Simulation summary

According to r2SCAN, Nb2W4C3N3 (P3m1) has a unit cell volume (12 atoms) of 127.2 Å³.